Computed values

| formula | space group | functional | remark | result |
|---|---|---|---|---|
| ZnAg2SiO4 | No. 82 | r²SCAN | signs depend on the cell's orientation | lattice-mediated part of the Pockels coefficient r63 2.20 pm/V; lattice-mediated part of the Pockels coefficient r41 0.03 pm/V; lattice-mediated part of the Pockels coefficient r13 -0.57 pm/V; lattice-mediated part of the Pockels coefficient r51 0.24 pm/V |
| Au2SrSiSe4 | No. 23 | r2SCAN and r2SCAN+rVV10 | signs depend on the cell's orientation | lattice-mediated part of the Pockels coefficient r41 3.78 pm/V; lattice-mediated part of the Pockels coefficient r52 0.14 pm/V; lattice-mediated part of the Pockels coefficient r63 -0.59 pm/V |
| MgSrBaSbP | No. 36 | r2SCAN and r2SCAN+rVV10 | signs depend on the cell's orientation | lattice-mediated part of the Pockels coefficient r33 2.66 pm/V; lattice-mediated part of the Pockels coefficient r42 -1.00 pm/V; lattice-mediated part of the Pockels coefficient r13 -0.59 pm/V; lattice-mediated part of the Pockels coefficient r51 -0.35 pm/V; lattice-mediated part of the Pockels coefficient r23 0.37 pm/V |
| ordered MgTe0.25Se0.75 | No. 160 | r2SCAN and r2SCAN+rVV10 | signs depend on the cell's orientation | lattice-mediated part of the Pockels coefficient r13 -0.23 pm/V; lattice-mediated part of the Pockels coefficient r22 0.49 pm/V; lattice-mediated part of the Pockels coefficient r51 -0.35 pm/V; lattice-mediated part of the Pockels coefficient r33 0.93 pm/V |
| AlMg2AgSe4 | No. 121 | r2SCAN and r2SCAN+rVV10 | signs depend on the cell's orientation | lattice-mediated part of the Pockels coefficient r63 0.22 pm/V; lattice-mediated part of the Pockels coefficient r41 0.10 pm/V |
| cobaltite (cobalt sulfarsenide) | - | r²SCAN | signs depend on the cell's orientation | lattice-mediated part of the Pockels coefficient r33 0.44 pm/V; lattice-mediated part of the Pockels coefficient r23 -0.02 pm/V; lattice-mediated part of the Pockels coefficient r42 -0.04 pm/V; lattice-mediated part of the Pockels coefficient r13 0.02 pm/V; lattice-mediated part of the Pockels coefficient r51 0.00 pm/V |
| BiTa3P6O24 | No. 146 | r²SCAN | signs depend on the cell's orientation | lattice-mediated part of the Pockels coefficient r33 0.38 pm/V; lattice-mediated part of the Pockels coefficient r11 0.14 pm/V; lattice-mediated part of the Pockels coefficient r13 -0.21 pm/V; lattice-mediated part of the Pockels coefficient r41 0.18 pm/V; lattice-mediated part of the Pockels coefficient r51 0.29 pm/V; lattice-mediated part of the Pockels coefficient r22 0.14 pm/V |
| Mg2SiSe4 | No. 121 | r2SCAN and r2SCAN+rVV10 | signs depend on the cell's orientation | lattice-mediated part of the Pockels coefficient r41 -0.05 pm/V; lattice-mediated part of the Pockels coefficient r63 0.25 pm/V |
| BiPdSbO6 | P312 | r²SCAN | signs depend on the cell's orientation | lattice-mediated part of the Pockels coefficient r22 -1.18 pm/V; lattice-mediated part of the Pockels coefficient r41 2.97 pm/V |
| aluminate sodalite Al6Ca4O12S | - | r²SCAN | signs depend on the cell's orientation | lattice-mediated part of the Pockels coefficient r41 0.59 pm/V |
| Ga2Te3 (gallium(III) telluride) | No. 109 | r2SCAN and r2SCAN+rVV10 | signs depend on the cell's orientation | lattice-mediated part of the Pockels coefficient r33 -0.15 pm/V; lattice-mediated part of the Pockels coefficient r13 0.12 pm/V; lattice-mediated part of the Pockels coefficient r51 -0.72 pm/V |
| ZnGa2Se2S2 | C2 | r²SCAN | signs depend on the cell's orientation | lattice-mediated part of the Pockels coefficient r43 0.46 pm/V; lattice-mediated part of the Pockels coefficient r12 -0.31 pm/V; lattice-mediated part of the Pockels coefficient r32 0.24 pm/V; lattice-mediated part of the Pockels coefficient r61 -0.17 pm/V; lattice-mediated part of the Pockels coefficient r41 -0.10 pm/V; lattice-mediated part of the Pockels coefficient r63 -0.07 pm/V |